DFT results

When PbBr2 in Pnnm, orthorhombic is calculated with optB86b-vdW, the total magnetic moment per atom is 0.00 μ_B/atom.
When NbYbN2 in R-3m, rhombohedral is calculated with DFT (r2SCAN), the total magnetic moment per atom is 0.00 μ_B/atom.
When InZrScN in P-3m1, trigonal is calculated with DFT (r2SCAN), the total magnetic moment per atom is 0.00 μ_B/atom.
We ran r2SCAN+rVV10 on β-Li2ZrCl6 in C2/m and found that its total magnetic moment per atom is 0.00 μ_B/atom.
We ran DFT (r2SCAN) on MnFeGe2 in P21 and found that its total magnetic moment per atom is 1.19 μ_B/atom.
When Co2NpPa in P2221, orthorhombic is calculated with DFT (r2SCAN), the total magnetic moment per atom is 0.00 μ_B/atom.
We ran r2SCAN+rVV10 on CaCl2 in Pbcn and found that its total magnetic moment per atom is 0.00 μ_B/atom.
We ran r2SCAN+rVV10 on Fe2CuTlS4 in P4122, tetragonal and found that its total magnetic moment per atom is 0.00 μ_B/atom.
When V2P in Pmmn is calculated with DFT-PBEsol, the total magnetic moment per atom is 0.00 μ_B/atom.
When CuNdOTe in P4/nmm, tetragonal is calculated with DFT (r2SCAN) (remark: 4f moments left out), the total magnetic moment per atom is 0.00 μ_B/atom.
We ran r2SCAN+D4 on Te2O2F8 in P-1 and found that its total magnetic moment per atom is 0.00 μ_B/atom.
We ran DFT (r2SCAN) on Rh2NaAs2 in I4/mmm, tetragonal and found that its total magnetic moment per atom is 0.00 μ_B/atom.
When KIO2F2 in Pca21, orthorhombic is calculated with PBE0, the total magnetic moment per atom is 0.00 μ_B/atom.
We ran DFT (r2SCAN) on ZrY2CaO6 in Ibca, orthorhombic and found that its total magnetic moment per atom is 0.00 μ_B/atom.
We ran DFT-PBE on LiH in I-43d and found that its total magnetic moment per atom is 0.00 μ_B/atom.
When Fe2Mn2GeP in P-6, hexagonal is calculated with DFT (r2SCAN), the total magnetic moment per atom is 1.55 μ_B/atom.
We ran DFT-PBE on CsI in Amm2 and found that its total magnetic moment per atom is 0.00 μ_B/atom.
When Be8O2N3F3 in P-3m1 is calculated with r2SCAN+rVV10, the total magnetic moment per atom is 0.00 μ_B/atom.
When La3Ga in Pm-3m is calculated with DFT (r2SCAN) (remark: the magnetic order is undecided), the total magnetic moment per atom is 0.00 μ_B/atom.
When P2S2I4 in C2/m, monoclinic is calculated with r2SCAN+D4, the total magnetic moment per atom is 0.00 μ_B/atom.
We ran r2SCAN+rVV10 on KCo2ScS4 in P-3m1 and found that its total magnetic moment per atom is 0.00 μ_B/atom.
When ZnNi3 in I4/mmm, tetragonal is calculated with DFT (r2SCAN), the total magnetic moment per atom is 0.32 μ_B/atom.
When Ga2MoTiZr2 in Immm, orthorhombic is calculated with DFT (r2SCAN), the total magnetic moment per atom is 0.00 μ_B/atom.
We ran DFT (r2SCAN) on SiTeS in I212121, orthorhombic and found that its total magnetic moment per atom is 0.00 μ_B/atom.